Computed values

HSE06 run on Zr3BrCl7 (space group #156) finished: theoretical band gap = 1.62 eV
HSE06 run on Ca6N3ClF2 (space group #164) finished: theoretical band gap = 3.22 eV
HSE06 run on Ba3Sr3Ga2N6 (space group #174) finished: theoretical band gap = 1.12 eV
r2SCAN run on KAuBr2 (space group #194), on the lattice of KAuCl2 finished: theoretical band gap = 3.68 eV